According to r2SCAN, tetragonal GdCdSbO (P4/nmm) has a conventional cell volume (Z = 2) of 172.6 Å³.

At the r2SCAN level, orthorhombic TaRh₂B₂ (Imm2) shows a conventional cell volume of 112.5 Å³, a number of formula units Z of 2 and a volume per atom of 11.25 Å³.

At the r2SCAN level, tetragonal NaAg₂GeSi (I4mm) shows a conventional cell volume of 197.6 Å³ and a number of atoms in the cell of 10.

According to PBEsol, rhombohedral Co₂Ni₄Al₉ (R3) has a conventional cell volume (hexagonal axes, Z = 3) of 604.3 Å³.